Computed values

Calculations on orthorhombic C2 N2 O2 Sr1 (Fdd2) with r2SCAN meta-GGA yield a density of 2.81 g/cm³, a formation energy ΔE_cp relative to the most competing phases of 108 meV per atom and a cohesive energy (E_coh) of 5.87 eV atom⁻¹.
Calculations on hexagonal O1 Rb1 (P63/mmc) with DFT (PBEsol) yield a frequency of the lowest Γ-point optical mode (negative values denote imaginary frequencies) of 54.94 cm⁻¹.
With r2SCAN+rVV10, we obtain for Li2ClF3 (C2/m) a pressure coefficient of the mean refractive index of 8.52 10⁻³ per GPa, a highest AO figure of merit for longitudinal acoustic waves of 4.39 10⁻¹⁵ s³/kg and a highest value of the Brillouin figure n⁷p²/(ρv) of 521.9 10⁻⁹ m² s/kg.
With DFT (PBE), we obtain for Na2IrSi3 (P63/mmc) a density of 5.52 g/cm³, a formation energy ΔE_cp relative to the most competing phases of 42 meV per atom, a cohesive energy (E_coh) of 4.10 eV atom⁻¹ and a density of states at the Fermi energy of 0.32 per eV per atom.